monoclinic HfTi2O6 [C2/m, No. 12] was studied in r2SCANh, where its conventional cell volume (18 atoms) equals 183.2 Å³.
Within r2SCAN, HfGe2O6 [Pbcn] is found to have a conventional cell volume (Z = 4) of 355.0 Å³.
Within PET-MAD-S 1.6 (machine-learned potential), trigonal Ta2TiC3 [P-3m1, No. 164] is found to have a conventional cell volume (6 atoms) of 64.80 Å³.
Within r2SCAN+D3(BJ), triclinic C14H10Al2Cl4O4 [P-1, No. 2] is found to have a conventional cell volume of 443.6 Å³, a number of atoms in the cell of 34 and a volume per atom of 13.05 Å³.
Within SevenNet-l3i5 (machine-learned potential), triclinic ordered Si1.5Ge0.5N2O [P1, No. 1] is found to have a conventional cell volume of 126.1 Å³ and a number of atoms in the cell of 10.
Within r2SCAN, L12 PtAu3 is found to have a conventional cell volume (4 atoms) of 67.64 Å³.
Na3ClI2 [Imm2] was studied in PBEsol, where its conventional cell volume equals 461.1 Å³ and its number of atoms in the cell equals 12.
Within r2SCAN, CoAu3C6N6 [P-31m] (remark: doubtful: two programs disagree under PBEsol) is found to have a conventional cell volume of 295.8 Å³ and a number of formula units Z of 1.